First-principles data

VWNi6 in P4/mmm, #123 by r2SCAN → maximum on-site magnetic moment 0.44 Bohr magnetons, magnetization 0.00 T, absolute spin polarisation at the Fermi level 0.0 %, min(E_non-FM) − EFM -2.8 meV per magnetic atom
Mn3GaN in Pm-3m, #221 by r2SCAN → maximum on-site magnetic moment 3.16 Bohr magnetons, magnetization 0.64 T, absolute spin polarisation at the Fermi level 13 %, min(E_non-FM) − EFM -108 meV per magnetic atom; vs experiment: ordered moment = 2.34 μB (cubic, for Mn, 4.2 K)
YFeO3 in R3c, #161 by r2SCAN → maximum on-site magnetic moment 3.76 Bohr magnetons, magnetization 0.00 T, min(E_non-FM) − EFM -278.9 meV per magnetic atom; vs experiment: YFeO3 (Pnma): saturation magnetisation = 0.0105 T (orthoferrite, weak net moment)
Ni2O3 in R-3c, #167 by r²SCAN+U → maximum on-site magnetic moment 1.17 Bohr magnetons, magnetization 0.51 T, absolute spin polarisation at the Fermi level 100 %, min(E_non-FM) − EFM 47.8 meV per magnetic atom
AgFeSe2 in P-4m2, #115 by r²SCAN+rVV10 → maximum on-site magnetic moment 3.45 Bohr magnetons, magnetization 0.00 T, min(E_non-FM) − EFM -391 meV per magnetic atom
Na3Fe4As4 in P4mm, #99 by r2SCAN → maximum on-site magnetic moment 2.92 Bohr magnetons, magnetization 0.00 T, absolute spin polarisation at the Fermi level 0.0 %, min(E_non-FM) − EFM -234 meV per magnetic atom
GdFeIr in Imma, #74 by PBE → maximum on-site magnetic moment 7.10 Bohr magnetons, magnetization 1.06 T, absolute spin polarisation at the Fermi level 8 %, min(E_non-FM) − EFM -70 meV per magnetic atom
V5Sn3Sb in P6_3/mcm, #193 by PBEsol (remark: the magnetic order is undecided) → maximum on-site magnetic moment 1.00 Bohr magnetons, magnetization 0.20 T, absolute spin polarisation at the Fermi level 12 %, min(E_non-FM) − EFM 0.0 meV per magnetic atom